First-principles data

Calculations on the Lu-Tl compound LuTl3 (Pm-3m) with r2SCAN meta-GGA yield a compression modulus of 54 GPa.

With r2SCAN meta-GGA, we obtain for uranium iron germanide (U3Fe6Ge2) (Im-3m) a compression modulus of 96 GPa.